Simulation summary

Calculations on ordered Ga0.25Al0.75P (No. 9) with PET-OMat-S (machine-learned potential) yield a volume of the unit cell (32 atoms) of 668.3 Å³.
Calculations on AgHf2N3 (P-3m1) with r2SCAN yield a cell volume of 76.50 Å³ and a number of formula units Z of 1.
Calculations on W6Nb4MoTa (No. 139) with SG4 yield a unit-cell volume (24 atoms) of 392.5 Å³ and a volume per atom of 16.35 Å³.
With r2SCAN, we obtain for AlSc2YN4 (No. 8) a cell volume V of 186.0 Å³ and a number of formula units Z of 2.
Calculations on rutile-type IrO2 with r2SCAN+rVV10 yield a cell volume V (6 atoms) of 63.19 Å³.
Calculations on ZnPdRhY (No. 216) with SevenNet-l3i5 (machine-learned potential) yield a cell volume V (16 atoms) of 281.2 Å³ and a volume per atom of 17.57 Å³.
With r2SCAN+U, we obtain for RuSrO5 (No. 181) a unit cell volume of 714.4 Å³ and a number of atoms in the cell of 42.
With PBE, we obtain for Ti2AsO (P63/mmc) a conventional cell volume (8 atoms) of 105.3 Å³.
Calculations on NbP (No. 109) with LDA yield a cell volume of 124.1 Å³ and a number of formula units Z of 4.
Calculations on Ge2SnN4 (No. 160) with PBEsol yield a cell volume (hexagonal axes, 42 atoms) of 464.9 Å³.
With r2SCAN+rVV10, we obtain for CuLaO3 (No. 40) a cell volume V (20 atoms) of 274.9 Å³.
With PBE+D3(BJ), we obtain for ordered CuTe0.5Se0.5 (No. 156) a unit cell volume of 264.5 Å³, a number of atoms in the cell of 12 and a volume per atom of 22.04 Å³.